Simulation summary

* BaSn(PO4)2 in C2/m, interstitial H: HSE06 hybrid DFT transition level above valence band (+1/-1) 4.46 eV, transition level below conduction band (+1/-1) 1.48 eV
* La2MgPtO6 in P21/c, N on O's site, site 4e at 0.26 0.71 0.04: HSE06 hybrid DFT transition level above valence band (+1/0) 0.91 eV, transition level below conduction band (+1/0) 2.99 eV, transition level above valence band (0/-1) 1.68 eV, transition level below conduction band (0/-1) 2.22 eV
* zircon-type HfSiO4, complex formed by a substitutional Al impurity at the Si site and a Si-on-Hf antisite defect: PBE0 (remark: Al_Si–Si_Hf(+1) can rearrange into a lower defect; Al_Si–Si_Hf can rearrange into a lower defect; the host may rearrange around Al_Si–Si_Hf(+1)) transition level above valence band (+1/0) 0.91 eV
* HfZrO4 in #7, complex formed by a substitutional Y impurity at the Hf site and a substitutional Y impurity at the Hf site, long-range-ordered alloy: PBE0 transition level above valence band (0/-2) 1.16 eV
* m-HfO2, complex formed by a substitutional Mg impurity at the Hf site and a substitutional Sr impurity at the Hf site: r2SCAN meta-GGA (remark: the host may rearrange around Mg_Hf–Sr_Hf(+1); a lower state of Mg_Hf–Sr_Hf(+1) may be missing; the host may rearrange around Mg_Hf–Sr_Hf(0)) transition level above valence band (+1/0) 0.06 eV
* cubic antiperovskite K3OI, I vacancy defect: DD-RSH-CAM transition level above valence band (+1/0) 2.35 eV, transition level below conduction band (+1/0) 1.88 eV, transition level above valence band (0/-1) 3.44 eV, transition level below conduction band (0/-1) 0.80 eV
* RhSbSe in P213, As on Se's site: HSE06 hybrid DFT transition level above valence band (0/-1) 0.00 eV, transition level below conduction band (0/-1) 1.19 eV
* zinc-blende GaP in F-43m, vacancy of Ga next to a vacancy of P: HSE06 hybrid DFT transition level above valence band (-2/-3) 2.01 eV, transition level below conduction band (-2/-3) 0.23 eV
* Bi3ScO6 in #148, Bi self-interstitial: DD-RSH-CAM (remark: further charges may be stable) transition level above valence band (+3/+1) 2.08 eV, transition level below conduction band (+3/+1) 1.98 eV, transition level above valence band (+1/-1) 2.79 eV, transition level below conduction band (+1/-1) 1.27 eV
* Rh2O3(II)-type Al2O3, substitutional Ga impurity at the Al site: r²SCAN with HSE06 band edges transition level above valence band (0/-2) 7.23 eV
* AlSnSbO6 in P-31c, Mg on Al's site: HSE06 hybrid DFT (remark: further charges may be stable) transition level above valence band (0/-1) 0.82 eV, transition level below conduction band (0/-1) 2.74 eV
* La3Au3Bi4 in I-43d, Zr on La's site: r²SCAN+rVV10 with HSE06 band edges transition level above valence band (+1/0) 0.77 eV, transition level below conduction band (+1/0) 0.00 eV
* RuPSe in #14, H at an interstitial site: r²SCAN with HSE06 band edges (remark: further charges may be stable) transition level above valence band (+1/-1) 0.76 eV, transition level below conduction band (+1/-1) 0.05 eV
* Zn3TeS2 in #9, S-on-Zn antisite defect, Wyck. 4a, frac. coords. 0.04 0.4 0.03: HSE06 hybrid DFT transition level above valence band (+1/0) 0.47 eV, transition level below conduction band (+1/0) 2.11 eV, transition level above valence band (0/-1) 1.41 eV, transition level below conduction band (0/-1) 1.17 eV, transition level above valence band (-1/-2) 1.56 eV, transition level below conduction band (-1/-2) 1.02 eV
* GaAlO3 in #155, substitutional Si impurity at the Al site: DD-RSH-CAM (remark: further charges may be stable) transition level above valence band (+1/-1) 7.43 eV, transition level below conduction band (+1/-1) 0.25 eV
* MgZn2(AsO4)2 in #14, substitutional Li impurity at the Zn site: r²SCAN with HSE06 band edges (remark: further charges may be stable) transition level above valence band (0/-1) 1.53 eV, transition level below conduction band (0/-1) 3.36 eV
* rhombohedral BaTiO3, Ru at an interstitial site: r²SCAN with HSE06 band edges (remark: further charges may be stable) transition level above valence band (+4/+3) 1.39 eV, transition level below conduction band (+4/+3) 2.57 eV, transition level above valence band (+3/+2) 1.91 eV, transition level below conduction band (+3/+2) 2.05 eV, transition level above valence band (+2/+1) 2.12 eV, transition level below conduction band (+2/+1) 1.84 eV
* double perovskite Ba2TmNbO6, Ba vacancy defect: r²SCAN with HSE06 band edges (remark: further charges may be stable; 4f levels left out) transition level above valence band (+2/0) 0.39 eV, transition level below conduction band (+2/0) 4.11 eV, transition level above valence band (0/-1) 0.48 eV, transition level below conduction band (0/-1) 4.02 eV, transition level above valence band (-1/-2) 0.64 eV, transition level below conduction band (-1/-2) 3.85 eV
* valentinite (Sb2O3), Sb self-interstitial: HSE06 hybrid DFT transition level above valence band (+3/+1) 1.95 eV, transition level below conduction band (+3/+1) 1.24 eV, transition level above valence band (+1/-3) 2.16 eV, transition level below conduction band (+1/-3) 1.03 eV
* C-type Y2O3, complex formed by an O vacancy defect and an Y vacancy defect: r2SCAN meta-GGA (remark: the host may rearrange around v_O–v_Y(+3); the host may rearrange around v_O–v_Y(+2)) transition level above valence band (+3/+2) -0.19 eV
* InAlSb2 in #160, Sb-on-In antisite defect: HSE06 hybrid DFT transition level above valence band (+2/+1) 0.40 eV, transition level below conduction band (+2/+1) 0.76 eV, transition level above valence band (+1/0) 0.88 eV, transition level below conduction band (+1/0) 0.28 eV
* tetragonal SrTiO3, substitutional Ni impurity at the Ti site: HSE06 hybrid DFT (remark: further charges may be stable; By its imaginary polar vibration the perfect crystal would distort at 0 K, and these numbers are for the undistorted form) transition level above valence band (0/-2) 0.88 eV, transition level below conduction band (0/-2) 2.50 eV
* ZrO2 in Pca21, Au on Zr's site: HSE06 hybrid DFT transition level above valence band (+1/0) 1.33 eV, transition level below conduction band (+1/0) 4.18 eV, transition level above valence band (0/-1) 1.45 eV, transition level below conduction band (0/-1) 4.06 eV, transition level above valence band (-1/-2) 2.89 eV, transition level below conduction band (-1/-2) 2.62 eV
* KZn2(BO3)Cl2 in #155, Zn vacancy defect: DD-RSH-CAM (remark: further charges may be stable) transition level above valence band (0/-2) 4.34 eV, transition level below conduction band (0/-2) 4.34 eV
* RbTmO2 in R-3m, V on Tm's site: r²SCAN with HSE06 band edges (remark: 4f levels left out) transition level above valence band (+2/+1) 2.09 eV, transition level below conduction band (+2/+1) 3.06 eV, transition level above valence band (+1/0) 2.86 eV, transition level below conduction band (+1/0) 2.30 eV, transition level above valence band (0/-1) 3.85 eV, transition level below conduction band (0/-1) 1.30 eV
* β-Si3N4, substitutional Pt impurity at the Si site: HSE06 hybrid DFT transition level above valence band (+1/0) 0.84 eV, transition level below conduction band (+1/0) 4.93 eV, transition level above valence band (0/-1) 2.09 eV, transition level below conduction band (0/-1) 3.68 eV, transition level above valence band (-1/-2) 3.27 eV, transition level below conduction band (-1/-2) 2.50 eV
* SrV2O6 in #12, substitutional Cl impurity at the O site, 4i site at (0.32, 0, 0.85): r²SCAN with HSE06 band edges (remark: further charges may be stable; The perfect crystal gains by a distortion that a defect or a carrier set off in another calculation, so it is probably unstable at 0 K, and these numbers are for the undistorted form) transition level above valence band (+1/0) 2.52 eV, transition level below conduction band (+1/0) 1.48 eV
* romarchite (SnO), substitutional Nd impurity at the Sn site: HSE06 hybrid DFT (remark: further charges may be stable; 4f levels left out) transition level above valence band (+1/0) 0.30 eV, transition level below conduction band (+1/0) 0.01 eV
* Zn2VN3 in Cmc21, Si on V's site: r²SCAN with HSE06 band edges (remark: further charges may be stable) transition level above valence band (0/-1) 0.34 eV, transition level below conduction band (0/-1) 2.01 eV
* 1T-HfS2 in P-3m1, Dy on Hf's site: HSE06 hybrid DFT (remark: 4f levels left out) transition level above valence band (0/-1) 0.03 eV, transition level below conduction band (0/-1) 1.83 eV
* Li2CaGeO4 in #121, substitutional N impurity at the O site: HSE06 hybrid DFT transition level above valence band (+1/0) 1.43 eV, transition level below conduction band (+1/0) 4.75 eV, transition level above valence band (0/-1) 2.79 eV, transition level below conduction band (0/-1) 3.38 eV
* lithium niobate-type MgTiO3, substitutional Al impurity at the Ti site: r²SCAN with HSE06 band edges (remark: further charges may be stable) transition level above valence band (0/-1) 1.32 eV, transition level below conduction band (0/-1) 3.79 eV